LDA predicts that K2PdH2 (I4/mmm) has a V/N of 19 Å³/atom.

rev-vdW-DF2 gives 1H-AlCaSi a V/N of 22 Å³/atom.

PBEsol gives VCsOBrCl₃ (#1) a V/N of 28 Å³/atom.

r2SCAN predicts that NiCrAs₂ (#164) has a V/N of 15 Å³/atom.

MACE-MPA-0 (machine-learned potential) predicts that VRuNiPt (Pmmm) has a V/N of 13 Å³/atom.

r2SCAN gives MgNiAu2 (P4/mmm) a V/N of 15 Å³/atom.

r²SCAN+rVV10 predicts that SrCuScTe2Se (Cmcm) has a V/N of 26 Å³/atom.

PBEsol predicts that Hf3TaP4 (P3m1) has a V/N of 17 Å³/atom.

HSE06 predicts that Ru2MoCrN4 (P-6m2) has a V/N of 9 Å³/atom.

r²SCAN+D3(BJ) gives CdLi₂I₄ (#65) a V/N of 31 Å³/atom.

r2SCAN predicts that Ca2Si2AsP3 (C2) has a V/N of 22 Å³/atom.

r2SCAN predicts that AlPtAu₂ (#99) has a V/N of 16 Å³/atom.